DFT results

formula & symmetry & functional & remark & result \\
\hline
ilmenite-type MgSnO$_3$ & R-3 & r²SCAN & - & unit cell volume (hexagonal axes) 338.4 Å³; number of atoms in the cell 30 \\
monoclinic Si$_2$N$_2$ICl & P2$_1$ & r²SCAN+rVV10 & - & unit cell volume (12 atoms) 243.6 Å³ \\
chalcopyrite ZnSnP$_2$ & I-42d & PET-OMat-S (machine-learned potential) & - & unit cell volume (Z = 4) 371.4 Å³ \\
monoclinic CuAlTeS & Cc & r²SCANh & - & unit cell volume (Z = 4) 359.4 Å³ \\
LiPd2Sn & Fm-3m & GGA-PBEsol & - & unit cell volume 244.6 Å³; number of formula units Z 4 \\
orthorhombic CSiO$_4$ & C222$_1$ & GGA-PBE & - & unit cell volume (Z = 4) 253.4 Å³ \\
cubic MoNi$_7$ & Fm-3m & r²SCAN & doubtful & unit cell volume (32 atoms) 355.2 Å³ \\
tetragonal SrAg$_2$As$_2$ & I4/mmm & r²SCAN & - & unit cell volume 222.4 Å³; number of atoms in the cell 10 \\
Be2Zn3S5 & R3m & r²SCAN & - & unit cell volume (hexagonal axes) 525.5 Å³; number of atoms in the cell 30 \\
rhombohedral KClF$_2$ & R-3m & GGA-PBEsol & - & unit cell volume (hexagonal axes, Z = 3) 208.4 Å³ \\
monoclinic InGaSb$_2$ & Pm & GGA-PBEsol & - & unit cell volume 126.3 Å³; number of formula units Z 1 \\
gamma-GaSe & R3m & r²SCAN+D3(BJ) & - & unit cell volume (hexagonal axes) 294.1 Å³; number of atoms in the cell 12 \\
monoclinic WNbCN & Pm & GGA-PBE & - & unit cell volume (8 atoms) 93.36 Å³; volume per atom 11.67 Å³ \\
cubic CdLaYAl & F-43m & rev-vdW-DF2 & - & unit cell volume (16 atoms) 432.4 Å³ \\
trigonal ordered In$_{0.5}$Ga$_{0.5}$Se & P3m1 & r²SCAN+D4 & - & unit cell volume 217.1 Å³; number of atoms in the cell 8 \\
orthorhombic LaN & Imm2 & r²SCANh & - & unit cell volume 74.92 Å³; number of atoms in the cell 4; volume per atom 18.73 Å³ \\
rhombohedral Ge$_2$Se$_3$ & R-3m & r²SCAN+rVV10 & - & unit cell volume (hexagonal axes) 331.9 Å³; number of formula units Z 3 \\
cubic ordered Sn$_{0.5}$Si$_{0.5}$O$_2$ & F-43m & SCAN & - & unit cell volume 532.5 Å³; number of atoms in the cell 24; volume per atom 22.19 Å³ \\
cubic CaTaO$_3$ & Pm-3m & MACE-MPA-0 (machine-learned potential) & - & unit cell volume 64.98 Å³; number of atoms in the cell 5 \\
tetragonal AgBiF$_4$ & P4/mmm & CAM-B3LYP & - & unit cell volume 92.48 Å³; number of formula units Z 1 \\
trigonal NaOsSiO$_6$ & P312 & r²SCAN & - & unit cell volume 106.3 Å³; number of formula units Z 1; volume per atom 11.81 Å³ \\
tetragonal CaVRh$_2$ & P4/mmm & r²SCAN & - & unit cell volume 66.28 Å³; number of formula units Z 1 \\
rhombohedral Fe$_2$Pd$_2$Al & R-3m & HSE06 & - & unit cell volume (hexagonal axes, Z = 3) 210.8 Å³; volume per atom 14.06 Å³ \\
rutile SnO$_2$ & - & MACE-MPA-0 (a learned potential that was trained on PBE), at its own relaxed structure and not DFT's & - & unit cell volume 75.18 Å³; number of atoms in the cell 6; volume per atom 12.53 Å³ \\